Simulation summary

With r2SCAN, we obtain for tetragonal Cs2PdCl2F3 [#123] a density of 3.85 g/cm³, an E_compound − E_competing phases of 24 meV atom⁻¹ and an atomisation energy per atom of 3.36 eV atom⁻¹.

With PBEsol, we obtain for SrGa2 [P6/mmm] a density of 5.028 g/cm³, an average distance from each atom to its closest neighbor of 2.792 Å, a cell parameter a of 4.297 Å, a lattice parameter c of 4.690 Å and an average distance from the Sr site to its 12 nearest neighbors of 3.414 Å. Experimentally, SrGa2 (P6/mmm) has a = 4.344, c = 4.732 Å (AlB2 type).

With r²SCAN+rVV10, we obtain for tetragonal SbCl4F [#82] a density of 2.96 g/cm³ and an atomisation energy per atom of 2.72 eV atom⁻¹.

Calculations on tetragonal VBrCl [#109] with r²SCAN+U yield a density of 3.75 g/cm³.

With r²SCAN+rVV10, we obtain for rhombohedral Li5AgAs2 [#160] a density of 4.11 g/cm³, an E_compound − E_competing phases of 37 meV atom⁻¹ and an atomisation energy per atom of 2.82 eV atom⁻¹.

Calculations on hexagonal BaSnCl6 [#176] with r²SCAN+rVV10 yield a density of 3.30 g/cm³, an E_compound − E_competing phases of 32 meV atom⁻¹ and an atomisation energy per atom of 3.54 eV atom⁻¹.

Calculations on orthorhombic NaSrAuGe [#40] with PBE yield a density of 6.09 g/cm³, an E_compound − E_competing phases of 34 meV atom⁻¹, an atomisation energy per atom of 2.86 eV atom⁻¹ and a DOS(EF) of 0.05 per eV per atom.

With r²SCAN+rVV10, we obtain for La5Sn3 [P63/mcm] a density of 6.37 g/cm³, an E_compound − E_competing phases of -2 meV atom⁻¹, an atomisation energy per atom of 4.78 eV atom⁻¹ and a DOS(EF) of 0.56 per eV per atom.

Calculations on rhombohedral indium(II) selenide (InSe) [#166] with r²SCAN+rVV10 yield a density of 5.44 g/cm³, an E_compound − E_competing phases of -38 meV atom⁻¹ and an atomisation energy per atom of 3.32 eV atom⁻¹. Experimentally, InSe (phase not stated) has a density of 5.55 g/cm³.

Calculations on Th2Mo3Si4 [P21/c] with r2SCAN yield a density of 8.85 g/cm³, an atomisation energy per atom of 5.79 eV atom⁻¹ and a DOS(EF) of 0.592 per eV per atom.

Calculations on tetragonal Ba3SrSnTeS4 [#129] with r2SCAN yield a density of 4.53 g/cm³ and an atomisation energy per atom of 4.49 eV atom⁻¹.

With r2SCAN, we obtain for tetragonal ScRu2NbTe2 [#115] a density of 8.23 g/cm³ and an atomisation energy per atom of 5.27 eV atom⁻¹.